Computed values

W(110) on MgWO4(010) (wolframite structure); r2SCAN+rVV10 (remark: this method failed a lab check: a work of adhesion's change between two substrates); work of separation (WoS) 1.17 J m-2; work of adhesion (limited to the metal's work of cohesion) 1.17 J m-2; wetting angle 134 °